In2NiEu (Cmcm) was studied in DFT-r2SCAN, where its field gradient Vzz (Eu) equals 8.44 ×10²¹ V/m², its field gradient's asymmetry (Eu) equals 0.58, its quadrupole coupling size (Eu) equals 184 MHz, its highest NQR line (Eu) equals 52.3 MHz, its field gradient Vzz (Ni) equals -2.44 ×10²¹ V/m² and its field gradient's asymmetry (Ni) equals 0.60. SnIr2SrSb (P4/nmm) was studied in DFT-r2SCAN, where its field gradient Vzz (Sb) equals -8.74 ×10²¹ V/m², its field gradient's asymmetry (Sb) equals 0.00, its quadrupole coupling size (Sb) equals 115 MHz and its highest NQR line (Sb) equals 34.4 MHz. Within DFT-r2SCAN, Cr4GaC2As (P-6m2) is found to have a field gradient Vzz (As) of -11.9 ×10²¹ V/m², a field gradient's asymmetry (As) of 0.00, a quadrupole coupling size (As) of 89.5 MHz and a highest NQR line (As) of 44.7 MHz. Within DFT-r2SCAN, NaLiHfF6 (P-31c) is found to have a field gradient Vzz (Na) of 0.031 ×10²¹ V/m², a field gradient's asymmetry (Na) of 0.00, a quadrupole coupling size (Na) of 0.078 MHz, a highest NQR line (Na) of 0.039 MHz, a field gradient Vzz (Li) of -0.059 ×10²¹ V/m² and a field gradient's asymmetry (Li) of 0.00.